DFT results

Calculations on Sc4RuCu3 [P4/mmm] with DFT (r2SCAN) yield an E_f of -0.38 eV/atom. With DFT (r2SCAN), we obtain for LaOTeS2 [P4/nmm] an E_f of -1.72 eV/atom. With r2SCAN+U shifted to the HSE06 gap, we obtain for Pb2CeCrO6 [P21/c, no. 14] a long-wavelength index of refraction of 2.65, an optical permittivity ε_opt of 7.04, a n at 589 nm of 2.68, a long-wavelength Δn of 0.160, a Δn(589 nm) of 0.432 and a photon energy at which the direct absorption coefficient reaches 1 μm⁻¹ of 1.60 eV. With DFT (r2SCAN), we obtain for a neutral nitrogen monovacancy in Zr6CN [P-31c, no. 163] (N-rich) a formation energy of 4.31 eV. With r2SCAN+U+rVV10, we obtain for LiMnBr3 [P21/m] a density-of-states mass md* for holes of 2.8 mₑ, a Nv at room temperature of 1.2e+20 cm^-3 and a VB1–VB2 splitting in the spin channel of the VBM of 0.15 eV. Calculations on MnAu5 [P-62m] (+2.25% shear strain between [0001] and [1-100]) with DFT (r2SCAN) yield a calculated electronic band gap of 0.00 eV. Calculations on YTaFe [P4/nmm] with DFT (r2SCAN) yield a minimum tantalum–iron bond distance d_min of 2.51 Å and a minimum yttrium–iron bond distance d_min of 2.83 Å. With HSE06+SOC, we obtain for conduction-band electrons in Ag2TiTeO6 [R3, no. 146] a Seebeck coefficient at 900 K and a carrier concentration of 1e+18 cm⁻³ of -575 uV/K, a Seebeck coefficient at 900 K and a carrier concentration of 1e+19 cm⁻³ of -379 uV/K, a Seebeck coefficient at 900 K and a carrier concentration of 1e+20 cm⁻³ of -198 uV/K and a Seebeck coefficient at 900 K and a carrier concentration of 1e+21 cm⁻³ of -64 uV/K. Calculations on Ni6In2C [Fm-3m, no. 225] with DFT (r2SCAN) yield an EFG tensor eigenvalue Vzz for Ni of 1.46 ×10²¹ V/m², an EFG asymmetry parameter η at the Ni site of 0.00, an absolute value of the nuclear quadrupole coupling constant of nickel of 5.71 MHz, a highest nuclear quadrupole resonance frequency of nickel of 2.85 MHz, an EFG tensor eigenvalue Vzz for In of 0.00 ×10²¹ V/m² and an EFG tensor eigenvalue Vzz for C of 0.00 ×10²¹ V/m². With r2SCAN+D3, we obtain for glassy GeSbTeSe (atomic ratio Ge:Sb:Te:Se = 16:13:36.9:34.1) (remark: a learned potential made the glass) a formation energy per atom (ΔEf) of -0.075 eV/atom. Calculations on CrPt5 [P4/mmm, no. 123] (-0.5% biaxial strain in the (001) plane) with WC yield an electronic density of states near the Fermi level (within about 0.2 eV) of 1.200 states/eV per atom, a DOS spin polarization near EF of 3.90 % and a largest on-site spin moment of 0.381 μ_B. With r2SCAN+rVV10, we obtain for Ba2SbSe3 [Immm, no. 71] an intraband plasma frequency of 2.54 eV, a Fermi velocity vF (rms) of 6.55 ×10⁵ m/s, a λ × ρ0 of 52.3 ×10⁻¹⁶ Ω m², a minimum plasma frequency of 0.26 eV, a highest plasma frequency ωp in any direction of 3.18 eV and a ρ0λ along the best axis of 34.1 ×10⁻¹⁶ Ω m².